HSE run on IrSb2 in P21/c finished: aa component of the lattice thermal conductivity tensor at 300 K (phonon Boltzmann equation, DFT-HSE06) = 21.31 W m-1 K-1, lattice thermal conductivity κ_b at 300 K from HSE06 BTE calculations = 22.91 W m-1 K-1, lattice thermal cond. κ_latt ∥ c (T = 300 K, HSE06, Boltzmann eq.) = 23.31 W m-1 K-1, thermal-conductivity-weighted median phonon mean free path at 300 K from HSE06 BTE calculations = 117.5 nm, orientation-averaged phonon thermal conductivity at 300 K excluding phonon-isotope scattering (BTE with the HSE06 hybrid functional) = 22.24 W m-1 K-1, four-phonon scattering fraction for heat-carrying phonons at 300 K (BTE, HSE06) = 3.2 %